First-principles data

- Sc3In3ZrSe8 (R-3m), N on Se's site, site 18h at 0.17 0.83 0.57, in the growth that favours it most: r2SCAN+rVV10 with HSE06 band edges defect formation energy at mid-gap 1.05 eV
- Ca-Ni-In compound Ca₂Ni₁₆In (R3m): r²SCAN cell volume per atom 13 Å^3/atom
- cobalt manganese oxide CoMnO₂ (Pmn2₁): r²SCAN net magnetic moment μ 0.0 Bohr magnetons per atom
- thulium scandium vanadium germanide Tm₃ScV₄Ge₄ (P4mm): r²SCAN cell volume per atom 19 Å^3/atom
- Ti-Ru-Sn compound Ti₃Ru₄Sn (Pmmm): r²SCAN volume-specific absorption cross-section σ_abs/V of a small sphere in H₂O (400–700 nm) 6.7 μm²/μm³, volume-specific absorption cross-section σ_abs/V of a small sphere in H₂O (700–1350 nm) 2.0 μm²/μm³
- Ir-Co-Au compound Ir₁₀CoAu (C2/m): OFR2 cell volume per atom 14 Å^3/atom
- Sr2CoRhO5 (Cmc21): r2SCAN+U main component Vzz of the EFG tensor at Co -10.7 ×10²¹ V/m², Co quadrupolar asymmetry parameter ηQ 0.69, abs(CQ) for Co 109 MHz, highest ν_NQR(Co) 22.2 MHz, main component Vzz of the EFG tensor at Rh -5.05 ×10²¹ V/m², Rh quadrupolar asymmetry parameter ηQ 0.37
- Sr-Cu-Al compound SrCu₂Al (R3m): r²SCAN nearest-neighbour spacing d(Cu–Cu) 2.46 Å, distance between the nearest copper and aluminum atoms 2.49 Å, distance between the nearest strontium and copper atoms 3.14 Å
- CuC₆H₈O₄·2H₂O (P1̄): r2SCAN+rVV10 net magnetic moment μ 0.0 Bohr magnetons per atom
- F-43m InP(100) on I-42d MgGeAs2(001): r2SCAN+rVV10 with dielectric-dependent hybrid r2SCAN band edges (remark: not checked against measurements) valence band discontinuity ΔEv (positive if higher in InP) -0.19 eV, conduction band discontinuity ΔEc (positive if higher in InP) -0.34 eV
- sodium oxide NaO₂ (Cmce): r²SCAN ΔEf -0.9 eV/atom [experimental value: NaO2 (Fm-3m): formation enthalpy -260.2 kJ/mol, or -0.8989 eV/atom (298 K)]
- niobium telluride NbTe₄ (P4/mcc): r2SCAN+rVV10 number of electrons in occupied 4d states per Nb atom 4.3, centre of gravity of the occupied Nb 4d states with respect to the Fermi energy -2.96 eV, number of electrons in occupied 5s states per Te atom 1.9, centre of gravity of the occupied Te 5s states with respect to the Fermi energy -11.70 eV, number of electrons in occupied 5p states per Te atom 4.1, centre of gravity of the occupied Te 5p states with respect to the Fermi energy -3.42 eV
- monolayer ZrS₃ stacked on monolayer SnS: HSE06 with r2SCAN's spin-orbit shift computed energy gap of SnS 2.13 eV, computed energy gap of ZrS₃ 2.01 eV
- potassium sodium chromium oxide K₂NaCrO₄ (I4̄): r2SCAN+U abs(CQ) for Cr 27.9 MHz, highest ν_NQR(Cr) 14.0 MHz, main component Vzz of the EFG tensor at O 3.97 ×10²¹ V/m², O quadrupolar asymmetry parameter ηQ 0.69, abs(CQ) for O 2.46 MHz, highest ν_NQR(O) 0.685 MHz
- Ni₅(TeO₃)₄Cl₂ (C2/c): r2SCAN+U+rVV10 computed minimum direct energy gap 3.20 eV, computed Eg^SOC 3.19 eV
- Ca₂Pt₆SiB (R3̄m): r²SCAN density of states at the Fermi level with spin-orbit coupling 0.23 per eV per atom, cohesive energy with SOC 5.42 eV/atom
- LaGeF (Cmcm): r²SCAN ΔEf -2.5 eV/atom
- non-crystalline Si₄₂Se₅₈ (at.%): r2SCAN+rVV10 (remark: a learned potential made the glass) mass density (ρ) 3.14 g/cm³
- copper tin oxide Cu₃Sn₄O₁₂ (Im3̄), Sn-119 Mossbauer data: r²SCAN Sn isomer shift relative to CaSnO₃ or SnO₂ 0.06 mm/s, QS(Sn) -0.21 mm/s, main component Vzz of the EFG tensor at Sn 2.56 ×10²¹ V/m², Sn quadrupolar asymmetry parameter ηQ 0.00
- interface of Hg₀.₆₈₇₅Zn₀.₃₁₂₅Se₀.₇₅Te₀.₂₅ with CdS₀.₆₂₅Te₀.₃₇₅, strained to GaSb (001): HSE06 + spin-orbit coupling conduction band discontinuity ΔEc (positive if higher in CdS₀.₆₂₅Te₀.₃₇₅) 0.794 eV, valence band discontinuity ΔEv (positive if higher in Hg₀.₆₈₇₅Zn₀.₃₁₂₅Se₀.₇₅Te₀.₂₅) 0.274 eV, computed energy gap of Hg₀.₆₈₇₅Zn₀.₃₁₂₅Se₀.₇₅Te₀.₂₅ 0.230 eV, computed energy gap of CdS₀.₆₂₅Te₀.₃₇₅ 1.297 eV
- Y₅SeS₄ (I4/m), spin-orbit: if heavy: phonons alone in r2SCAN, at 300 K intrinsic (phonon-limited) resistivity ρ at 300 K 34.83 μΩ cm, electron λ_mfp (300 K, r2SCAN, any SOC correction applied) 3.7 nm
- Ag-Zn-Al compound Ag₇Zn₂Al₂ (Imm2): r²SCAN Ag 4d partial density of states at the Fermi level per eV per Ag atom 0.045, Zn 3d partial density of states at the Fermi level per eV per Zn atom 0.005, Al 3p partial density of states at the Fermi level per eV per Al atom 0.51
- Lu₆Ge₄O₁₇ (P2/c): r²SCAN root-mean-square displacement of oxygen atoms along a at 298 K 0.091 Å, rms displacement of O along the b axis at 298 K 0.088 Å, rms vibrational amplitude of oxygen in the c direction at 298 K 0.091 Å
- Y-Ti-Bi compound Y₆TiBi₂ (P6̄2m): r2SCAN+rVV10 ΔEf -0.5 eV/atom